Task: estimate the PET-OMAD-S+D3(BJ) (machine-learned potential) result for orthorhombic Be1 Hg3 S3 Te1 [Amm2].
Answer: cell volume V (Z = 2) 374.6 Å³